Simulation summary

BaZn2Cl6 in P2, #3 | r2SCAN+rVV10 | mass density 3.28 g/cc | signed distance to the hull of all other phases (positive above) 33 meV per atom | cohesive energy 3.42 eV/atom
VNiPt in Imm2 | r²SCAN | mass density 13.15 g/cc | cohesive energy 5.45 eV/atom | total DOS at the Fermi energy 0.77 per eV per atom
LuThPt2 in Fm-3m, #225 | r²SCAN | mass density 14.96 g/cc | cohesive energy 6.57 eV/atom | total DOS at the Fermi energy 0.794 per eV per atom
wurtzite ZnO in P63mc, #186, +2.4% biaxial strain parallel to (0001) | r²SCAN | hole eff. mass (directional harmonic avg.) 0.544 m_e; vs experiment: unstrained ZnO (wurtzite, P63mc): hole mass 0.59 m_e (single value)
Zr3TaC4 in Pm-3m, #221 | PET-OMAD-S (machine-learned potential) | S-wave velocity of the polycrystalline material 4.312 km/s | ΘD (elastic) 617.8 K
Rb4KMnS4 in C2/c | GGA-PBE | calculated lowest direct bandgap 0.39 eV
NaAu5Ga3 in C2, #5 | r²SCAN | E_form -0.20 eV/atom
MoN2 in Fd-3m, #227 | r²SCAN | mass density 2.70 g/cc | cohesive energy 5.17 eV/atom